Simulation summary

* Ba5Se4S in Immm, interstitial Ba, in the growth that favours it most: r2SCAN+rVV10 with HSE06 band edges (remark: further charges may be stable) formation energy with Fermi level at valence band top (charge +2) -1.70 eV, formation energy with Fermi level at valence band top (charge +1) 0.91 eV, formation energy with Fermi level at valence band top (charge 0) 3.73 eV
* Cs<sub>4</sub>Li<sub>2</sub>SiAs<sub>2</sub>Te<sub>2</sub> in P2/c: HSE06 computed band gap 1.89 eV
* CsP<sub>4</sub>H<sub>7</sub> in P1: r2SCAN nearest neighbours (P–H) 1.42 Å, nearest neighbours (Cs–H) 3.09 Å
* LiUO<sub>2</sub>(PO<sub>4</sub>)·4H<sub>2</sub>O in P4/n: r2SCAN+rVV10 electrons per atom (filled shells, U 6d) 1.7, band centre from the valence band top (filled shells, U 6d) -3.09 eV, electrons per atom (filled shells, U 5f) 2.6, band centre from the valence band top (filled shells, U 5f) -1.34 eV, electrons per atom (filled shells, H 1s) 0.4, band centre from the valence band top (filled shells, H 1s) -6.25 eV
* Sc<sub>2</sub>TiRu<sub>5</sub>Si<sub>2</sub> in P4/mbm: r2SCAN plasma frequency 3.30 eV, rms Fermi velocity 2.87 ×10⁵ m/s, resistivity times mean free path 14.1 ×10⁻¹⁶ Ω m², lowest plasma frequency 2.78 eV, highest plasma frequency 4.15 eV, resistivity times mean free path along best axis 9.29 ×10⁻¹⁶ Ω m²
* PbTcI6 in C2/m: r2SCAN+rVV10 mean electron mass 6.30 m_e
* Au<sub>3</sub>VTe<sub>4</sub> in P-43m, (221) facet: r2SCAN+rVV10 (remark: may be polar) surface energy 0.51 J/m2
* MoNi<sub>9</sub>Sn<sub>2</sub> in P4/mmm: r2SCAN field gradient Vzz (Mo) 4.24 ×10²¹ V/m², field gradient's asymmetry (Mo) 0.00, quadrupole coupling size (Mo) 2.26 MHz, highest NQR line (Mo) 0.677 MHz, field gradient Vzz (Sn) 1.29 ×10²¹ V/m², field gradient's asymmetry (Sn) 0.00
* Fe<sub>4</sub>SbAs in Imma: r2SCAN density 7.613 g/cm³, mean distance to the nearest neighbour 2.507 Å, lattice constant a 5.569 Å, lattice constant b 5.570 Å, lattice constant c 11.81 Å, mean distance from As to its 9 nearest neighbours 2.674 Å
* P6/mmm NdGa2(10-11) on Pbca PdS2(001): r2SCAN+rVV10 (remark: this method failed a lab check: work of separation) work of separation 1.16 J/m²
* AgAlS2 in C2, on the lattice of AuAlS2: HSE06 computed band gap 2.54 eV; vs measured: unstrained AgAlS2 (chalcopyrite, I-42d): band gap 3.13 eV
* CuPd (110)/Y<sub>2</sub>SiO<sub>5</sub> (001) (X2 oxyorthosilicate structure): r2SCAN+rVV10 (remark: this method failed a lab check: a work of adhesion's change between two substrates) work of separation 1.09 J/m², work of adhesion (at most twice the metal's surface energy) 1.09 J/m², contact angle 116 degrees